Computed values

formula, symmetry, method, result
PbHf2O6, "Pbcn, No. 60", DFT-r2SCAN, volume of the unit cell (Z = 4) 458.6 Å³
In5CuSe6S2, "R3m, No. 160", PET-MAD-S 1.6 (machine-learned potential), unit cell volume (hexagonal axes) 1030 Å³; number of atoms in the cell 42
Ba2NbO4, "I4/mmm, No. 139", DFT-r2SCAN, conventional cell volume 225.5 Å³; number of atoms in the cell 14
K2FeRuO6, "R3m, No. 160", DFT-r2SCAN, unit cell volume (hexagonal axes) 407.0 Å³; number of atoms in the cell 30